With MACE-MPA-0 (machine-learned potential), we obtain for hafnium zirconium oxide (HfZr2O6) in Cm a V/N of 14.1 A^3/atom.
With SevenNet-l3i5 (machine-learned potential), we obtain for δ′-NbN in P63/mmc (+1.6% uniaxial strain along [0001]) a softest optical mode frequency at q = 0 (negative if unstable) of 158.8 cm⁻¹.
Calculations on Am(SO4)2·4H2O in Fddd with r2SCAN+rVV10 yield an energy above the hull (EAH) of 10 meV per atom, a cohesive energy of 4.17 eV atom⁻¹, a crystallographic density Dx of 3.81 g/cc and a formation energy per atom including spin-orbit coupling of -1.502 eV atom⁻¹.
Calculations on CuKPO4 in Pbca with DFT-r2SCAN yield an average electron effective mass of 8.60 mₑ.
With r2SCAN+rVV10 shifted to the HSE06 gap, we obtain for SnSr2GeSe4 in P2/m a theoretical excess of the optical onset over the energy gap of 0.47 eV, an energy at which direct absorption first reaches 10 per micrometre of 2.78 eV, an α_dir(589 nm) of 1.6 per μm and an ideal solar cell efficiency for a 0.5 μm thick absorber with direct absorption only of 19.1 %.
Calculations on titanium tin oxide (TiSn9O20) in C2/m with r2SCAN+rVV10 yield a crystallographic density Dx of 6.72 g/cc, an energy relative to competing phases of 10 meV per atom and a cohesive energy of 5.19 eV atom⁻¹.
Calculations on Ru2Tl2O7 pyrochlore with DFT-r2SCAN yield a size of the spin moment per ruthenium atom with spin-orbit interaction included of 1.10 μB.
Calculations on W2K4OCl10 in I4/mmm with r2SCAN+U+rVV10 yield a formation energy from the elements of -1.77 eV atom⁻¹.
Calculations on sodium osmium chloride (NaOsCl6) in P4_2/m with r2SCAN+rVV10 yield a total magnetic moment per atom of 0.00 Bohr magnetons per atom.
Calculations on F incorporated on the Se sublattice in Al3AgAs2Se2 in P-4m2 (Δμ at the growth limit of lowest defect ΔHf) with r2SCAN with HSE06 band edges yield a formation energy with the Fermi level at midgap of 1.89 eV.
Calculations on Bi2OS2 in P4/nmm with r2SCAN+rVV10 yield an E_exf of 36.9 meV/Å^2, an exfoliation energy per atom of 58 meV per atom, a monolayer IP of 5.10 eV and an E_vac − E_CBM (monolayer) of 3.96 eV.
With DFT-r2SCAN, we obtain for intermetallic NiSn4 in P4/mmm a G of 29.4 GPa, a Young modulus of 77.2 GPa, a Poisson's ratio of 0.31, a crystallographic density Dx of 7.49 g/cc, a bulk modulus of 68.8 GPa and a universal anisotropy index A^U of 0.86.
Calculations on MgZrN2 in R-3m with DFT-r2SCAN (remark: without LO-TO splitting) yield a top zone-centre optical mode of 642 cm⁻¹.
With r2SCAN+U, Reuss's bound at 300 K, we obtain for NiGeF6 in R-3 a Reuss bound on the bulk modulus at T = 300 K calculated with r²SCAN+U of 30.3 GPa.
With DFT-r2SCAN, we obtain for barium silver oxide (BaAg2O2) in I4_1/amd a density-of-states mass of conduction electrons of 1.4 mₑ, a conduction-band effective DOS at 300 K of 3.9e+19 cm^-3, an energy difference between the first and second conduction bands of 0.38 eV, a hole mass of 1.6 mₑ, a density of states effective mass of holes of 2.6 mₑ and a VB effective density of states at 300 K of 1.1e+20 cm^-3.
Calculations on ZnC2O4N4H6 in Pc with r2SCAN+rVV10 yield a mean Bader effective charge QB of Zn of 1.33 e, a mean Bader effective charge QB of C of 2.18 e, a mean Bader effective charge QB of O of -1.28 e, a mean Bader effective charge QB of N of -0.84 e and a mean Bader effective charge QB of H of 0.47 e.